Simulation summary

DFT-r2SCAN run on YCuZnP2 in P3m1, at a temperature of 300 K finished: median free path ℓ of the phonons that carry heat = 43 nm, median group velocity of heat-carrying phonons = 2.7 km/s, median phonon lifetime (heat-carrying modes) = 14 ps
DFT-r2SCAN run on AlNb3O9 in P-6c2 finished: total magnetic moment per atom = 0.00 μ_B/atom
r²SCAN+rVV10, with independent particles run on ScSb (scandium antimonide) in P63/mmc finished: k (film, λ = 193 nm) = 2.07, real part of the film's complex refractive index at 193 nm = 1.38
HSE06+D3 run on CsBe2Al2SbTe4 in P-421m finished: volume per atom = 27.7 Å^3/atom
DFT-r2SCAN run on Ga2Al3O8 in C2/m, (100) surface finished: surface formation energy = 1.19 J m-2
DFT-r2SCAN run on Hf3N4 in C2/m finished: single-crystal elastic constant C11 = 353 GPa, single-crystal elastic constant C12 = 77.3 GPa, single-crystal elastic constant C13 = 152 GPa, single-crystal elastic constant C22 = 476 GPa, single-crystal elastic constant C23 = 89.1 GPa, single-crystal elastic constant C33 = 414 GPa
DFT-r2SCAN run on SrReF6 in Fm-3m finished: magnitude of the Re spin magnetic moment with spin-orbit coupling = 1.45 μ_B
DFT-r2SCAN run on Ba2Mg4In3Sn in P-4m2, 119Sn Mössbauer spectrum finished: Sn Mössbauer shift δ (w.r.t. CaSnO3 or SnO2) = 2.15 mm/s, quadrupole splitting (QS) at the Sn site = 1.33 mm/s, tin electric field gradient (Vzz) = -16.0 ×10²¹ V/m², asymmetry parameter η of the Sn EFG tensor = 0.00
r²SCAN+rVV10 run on BPH6 in Pmn21, (211) face finished: surface formation energy = 0.18 J m-2
DFT-r2SCAN run on Ag2In4Ga in C2/m finished: free-carrier plasma energy without interband screening = 6.40 eV, smallest eigenvalue of the unscreened plasma frequency tensor = 5.69 eV, lowest plasmon energy ħω_pl = 10.85 eV, −ε1/ε2 at 633 nm = 1.3, αs (opaque sample) = 19 %, daylight transmission at 10 nm thickness = 17 %
r²SCAN + SOC run on sulvanite Cu3VS4 in P-43m (remark: The undoped crystal's own electrons and holes change the coefficient by 10 μV/K or more up to 10¹⁸ per cm³ at 900 K, and the second set's often at heavier doping and lower temperature too. Those values hang on the gap, and on giving electrons and holes the same relaxation time. r2SCAN usually makes a gap too narrow. HSE06 gives these bands a gap of 2.01 eV) finished: Seebeck coefficient α at 600 K without doping = 601 uV/K, Seebeck coefficient α at 900 K without doping = 495 uV/K
r²SCAN+rVV10 run on Na2LaYTe4 in P2/m finished: dNN(Y–Te) = 3.10 Å, dNN(Na–Te) = 3.19 Å, dNN(La–Te) = 3.20 Å
DFT-r2SCAN run on Ba2Mg3F10 in C2/m finished: B/G = 2.04, longitudinal sound velocity = 5.33 km/s, transverse speed of sound = 2.90 km/s, average sound speed v_avg = 3.23 km/s, TD = 408 K, theoretical minimum κL = 1.1 W/m-K
DFT-r2SCAN run on Sn3SiO8 in P3221, (10-11) surface finished: E_vac − E_VBM = 7.49 eV
DFT-HSE06 run on LaY3S6 in P21/m, (010) face, d_slab = 4.0 Å finished: E_vac − E_VBM = 6.81 eV
DFT-r2SCAN run on KLuMg6S8 in Fm-3m finished: computed energy gap = 2.88 eV
PET-MAD-S 1.6 (machine-learned potential) run on ScAlF6 in Fm-3m finished: modulus of rigidity (Hill average) = 54.98 GPa, polycrystalline Young's modulus (Hill) = 141.3 GPa, C11 = 279.2 GPa, C12 = 24.44 GPa, C44 = 28.81 GPa, Poisson's ratio from the Hill-averaged bulk and shear moduli = 0.285
PET-OMat-S (machine-learned potential) run on LaFeSi3 in I4mm, neutral V_La, vs. pure elements, 25 atoms/cell finished: E_form = 4.63 eV
vdW-DF2 run on Nb6RhAu in Pm-3, Pd_Au, 1/4 substitution (remark: doubtful: it includes the strain energy of another functional's geometry) finished: ΔE_sub = -0.33 eV
DFT-r2SCAN run on Sc2CoNiAl4 in Amm2 finished: volume per atom = 15.7 Å^3/atom
DFT-r2SCAN run on BaAl2P2 in P21/c finished: single-crystal elastic constant C11 = 92.2 GPa, single-crystal elastic constant C12 = 20.5 GPa, single-crystal elastic constant C13 = 38.9 GPa, single-crystal elastic constant C22 = 80.2 GPa, single-crystal elastic constant C23 = 37.0 GPa, single-crystal elastic constant C33 = 83.2 GPa
r²SCAN with HSE06 band edges run on cation-ordered rock-salt lithium orthoniobate, H_i (remark: further charges may be stable) finished: E(-/+) - E_VBM = 4.61 eV, E_CBM - E(-/+) = 0.90 eV
r²SCAN with HSE06 band edges run on ordered In0.25Ga1.75O3 in P-1, Ga_i (remark: further charges may be stable) finished: E_ZPL (hole capture, initial charge +1) = 3.31 eV, lattice relaxation energy for hole capture by the +1 charge state = 1.37 eV, average phonon energy ⟨ħω⟩ for hole trapping at a defect of charge +1 = 48 meV, classical barrier for nonradiative hole capture in charge state +1 = 0.69 eV, luminescence peak if a centre of charge +1 captures a hole radiatively = 1.94 eV, FWHM at 300 K of the luminescence from hole capture by a centre of charge +1 = 0.71 eV
r²SCAN+rVV10 run on Na2CdBr2Cl2 in Cmmm finished: E_form = -1.67 eV per atom
DFT-HSE06 run on Pt2CuZn in Fm-3m (remark: doubtful: it includes the strain energy of another functional's geometry) finished: E_form = -0.49 eV per atom
DFT-r2SCAN run on LuScSi2O7 in C2/m, substitutionally disordered alloy finished: E_mix = 4.4 meV atom⁻¹, mixing enthalpy interaction parameter = 0.097 eV per shared site, theoretical density = 4.88 g cm⁻³, excess volume over the linear Vegard interpolation between end members = -0.1 %
r²SCAN + SOC run on BaVO2(AsO4) in P21/c, conduction electrons (remark: The electrons are so heavy that they may hop rather than move in bands, which the calculation assumes) finished: thermopower S with 1e+18 carriers/cm³ at 900 K = -785 uV/K, thermopower S with 1e+19 carriers/cm³ at 900 K = -586 uV/K, thermopower S with 1e+20 carriers/cm³ at 900 K = -387 uV/K, thermopower S with 1e+21 carriers/cm³ at 900 K = -183 uV/K
DFT-r2SCAN run on KS2O3 (potassium tetrathionate) in Cc finished: energy above the convex hull = 39 meV atom⁻¹, cohesive energy = 4.01 eV per atom, theoretical density = 2.28 g cm⁻³; vs experiment: density = 2.296 g/cm³
DFT-r2SCAN run on SrPt2O6 in P-31m finished: single-crystal elastic constant C11 = 203 GPa, single-crystal elastic constant C12 = 120 GPa, single-crystal elastic constant C13 = 64.7 GPa, single-crystal elastic constant C33 = 101 GPa, single-crystal elastic constant C44 = 40.0 GPa, single-crystal elastic constant C15 = 12.1 GPa
DFT-r2SCAN run on Rb2Ti2O5 (rubidium dititanate) in C2/m finished: Rb 4p orbital occupancy per atom = 6.0, barycentre of the filled part of the Rb 4p band referenced to the valence band edge Ev = -8.99 eV, Ti 3d orbital occupancy per atom = 2.1, barycentre of the filled part of the Ti 3d band referenced to the valence band edge Ev = -2.24 eV, O 2p orbital occupancy per atom = 5.0, barycentre of the filled part of the O 2p band referenced to the valence band edge Ev = -1.53 eV
r²SCAN with HSE06 band edges run on ScWN3 in R3c, N_i, atomic chemical potentials pinned by the products of host decomposition (remark: further charges may be stable) finished: formation energy E_f of the defect with charge -1 for a Fermi level at the top of the valence band = 4.73 eV, formation energy E_f of the defect with charge -3 for a Fermi level at the top of the valence band = 10.41 eV
BEEF-vdW run on Hf5In in P-62m, (10-10) surface, 14.1 Å film finished: mean density of states in a window of roughly ±0.2 eV centred on EF = 1.102 states/eV per atom